{"formula": "Cu2Al2TeSe3", "sg": "C2", "xc": "r²SCAN", "Miller's ratio [pm/V]": 0.033}